Calculated properties

zirconium tungstate [#164] by SevenNet-l3i5+D3(BJ) (machine-learned potential) -> volume of the unit cell (Z = 1) 185.0 Å³
MnCo5 [Cmmm] by PET-OMat-S (machine-learned potential) -> unit cell volume 134.0 Å³, number of atoms in the cell 12
rock-salt zinc selenide by optB88-vdW -> unit cell volume (8 atoms) 159.1 Å³, volume per atom 19.89 Å³
Fe3Co13 [#38] by GGA-PBEsol -> unit-cell volume (Z = 2) 338.2 Å³, volume per atom 10.57 Å³
SiTe [Imma] by r2SCAN+D3(BJ) -> unit cell volume (8 atoms) 248.4 Å³
In2SeS [P-6m2] by LDA -> volume of the conventional unit cell 210.2 Å³, number of atoms in the cell 8
Nb4Ba3O12 [#123] by r²SCAN -> volume of the unit cell (Z = 1) 265.8 Å³, volume per atom 13.99 Å³
PdRuF6 [R-3] by r²SCAN -> unit cell volume (hexagonal axes, 24 atoms) 310.9 Å³
GaSi3C3N [#6] by GGA-PBEsol -> unit cell volume (Z = 1) 84.16 Å³
Bi2TlAl [#122] by GGA-PBEsol -> conventional cell volume 574.0 Å³, number of atoms in the cell 16
AuRbC2 [#123] by GGA-PBEsol -> unit cell volume 102.9 Å³, number of formula units Z 1
AuBaH [#194] by r2SCAN+rVV10 -> volume of the unit cell 133.0 Å³, number of atoms in the cell 6
Sn2Pd [#225] by PET-OMAD-S (machine-learned potential) -> unit cell volume (12 atoms) 267.5 Å³
ordered Mg0.5Cd1.5Pd [#191] by GGA-PBEsol -> unit cell volume 117.7 Å³, number of atoms in the cell 6
Ba2Cu2Te2Se [C2/m] by HSE -> conventional cell volume 466.8 Å³, number of formula units Z 2
Al4Se3S2 [#12] by HSE -> unit-cell volume 351.1 Å³, number of formula units Z 2
sodium bromide [#221] by r²SCAN -> unit cell volume (2 atoms) 49.61 Å³, volume per atom 24.80 Å³
InAg2F6 [#14] by r²SCAN -> unit cell volume 288.4 Å³, number of atoms in the cell 18, volume per atom 16.02 Å³
LaNbS4 [P2/c] by r²SCAN -> cell volume (12 atoms) 284.1 Å³
AlPd3 [#127] by EAM (force field) (remark: doubtful) -> unit-cell volume 242.5 Å³, number of formula units Z 4, volume per atom 15.16 Å³
H5OGe2Br [#156] by r2SCAN+rVV10 -> cell volume V 133.1 Å³, number of atoms in the cell 9
Cu3TiSi3 [#63] by r²SCAN -> volume of the unit cell (Z = 4) 361.5 Å³, volume per atom 12.91 Å³
Ga4Bi2O9 [#55] by revTPSS -> unit cell volume 396.3 Å³, number of atoms in the cell 30, volume per atom 13.21 Å³
scandium iodide [#148] by HSE06+D3 -> volume of the unit cell (hexagonal axes, Z = 6) 854.6 Å³
Zn2Fe3V2 [#65] by r²SCAN -> volume of the unit cell (Z = 2) 185.2 Å³
Cu5AgP2 [P4/mmm] by r2SCAN+rVV10 -> unit cell volume (8 atoms) 101.1 Å³
Fe4GeO8 [#187] by r2SCAN+U -> cell volume 496.3 Å³, number of formula units Z 2
SnInNb [#63] by r²SCAN -> conventional cell volume (Z = 4) 249.5 Å³
Ti2Hf2C [#164] by GGA-PBEsol -> unit cell volume (5 atoms) 82.88 Å³
Ta2Ba2O7 [#74] by GGA-PBEsol -> cell volume 643.2 Å³, number of formula units Z 4
ZnHg2Se2Te [#119] by SevenNet-0 (machine-learned potential) -> volume of the conventional unit cell (Z = 2) 361.4 Å³
SrCaS2 [P4/mmm] by GGA-PBE -> unit cell volume 102.9 Å³, number of atoms in the cell 4, volume per atom 25.73 Å³